DFT results

At the r2SCAN+rVV10 level, a film of hexagonal WC(10-10) on orthorhombic Ag3PS4(010), coincidence cell 2 shows a minimum interfacial distance of 1.78 Å and an interface dipole potential of 0.457 eV.

At the r2SCAN+rVV10 level, a film of cubic C(110) on tetragonal Cu2ZnSiTe4(110) shows a minimum interfacial distance of 1.99 Å.

According to r2SCAN+rVV10, Pnma Bi2S3(100) on Fd-3m Si(100), fit 3 has a minimum interfacial distance of 2.13 Å and an interface dipole potential of -0.0105 eV.

At the r2SCAN+rVV10 level, a film of cubic TiIr3(100) on cubic SrZrO3(100) shows a minimum interfacial distance of 2.06 Å and an interface dipole potential of 2.95 eV.